Formula & Symmetry & Method & Result \\
\hline
L10 PdZn & P4/mmm & DFT-r2SCAN & per-axis rms displacement of Pd atoms from equilibrium at 0 K 0.037 Å; per-axis rms displacement of Zn atoms from equilibrium at 0 K 0.043 Å \\
BaB2S6 & Cmce, No. 64 & DFT-r2SCAN & per-axis rms displacement of Ba atoms from equilibrium at 0 K 0.048 Å; per-axis rms displacement of B atoms from equilibrium at 0 K 0.060 Å; per-axis rms displacement of S atoms from equilibrium at 0 K 0.054 Å \\
CoB & Pnma, No. 62 & DFT-r2SCAN & per-axis rms displacement of Co atoms from equilibrium at 0 K 0.035 Å; per-axis rms displacement of B atoms from equilibrium at 0 K 0.054 Å \\
Ba2AgAlS4 & P21/c & r2SCAN+rVV10 & per-axis rms displacement of Ag atoms from equilibrium at 0 K 0.050 Å; per-axis rms displacement of Ba atoms from equilibrium at 0 K 0.042 Å; per-axis rms displacement of Al atoms from equilibrium at 0 K 0.051 Å; per-axis rms displacement of S atoms from equilibrium at 0 K 0.057 Å \\
Tl2B12H12 & Fm-3 & DFT-r2SCAN & per-axis rms displacement of Tl atoms from equilibrium at 0 K 0.051 Å; per-axis rms displacement of B atoms from equilibrium at 0 K 0.068 Å; per-axis rms displacement of H atoms from equilibrium at 0 K 0.141 Å \\
Al3Y2Si2 & C2/m, No. 12 & DFT-r2SCAN & per-axis rms displacement of Y atoms from equilibrium at 0 K 0.036 Å; per-axis rms displacement of Al atoms from equilibrium at 0 K 0.056 Å; per-axis rms displacement of Si atoms from equilibrium at 0 K 0.049 Å \\
ZrCe2Ca3N6 & C2/m, No. 12 & DFT-r2SCAN & per-axis rms displacement of Ca atoms from equilibrium at 0 K 0.046 Å; per-axis rms displacement of Ce atoms from equilibrium at 0 K 0.030 Å; per-axis rms displacement of Zr atoms from equilibrium at 0 K 0.035 Å; per-axis rms displacement of N atoms from equilibrium at 0 K 0.060 Å \\
Li2VO9S2 & I4cm, No. 108 & r2SCAN+U & per-axis rms displacement of Li atoms from equilibrium at 0 K 0.086 Å; per-axis rms displacement of V atoms from equilibrium at 0 K 0.045 Å; per-axis rms displacement of S atoms from equilibrium at 0 K 0.044 Å; per-axis rms displacement of O atoms from equilibrium at 0 K 0.067 Å \\
Ag3In2P3O12 & C2/c, No. 15 & DFT-r2SCAN & per-axis rms displacement of Ag atoms from equilibrium at 0 K 0.052 Å; per-axis rms displacement of In atoms from equilibrium at 0 K 0.035 Å; per-axis rms displacement of P atoms from equilibrium at 0 K 0.041 Å; per-axis rms displacement of O atoms from equilibrium at 0 K 0.060 Å \\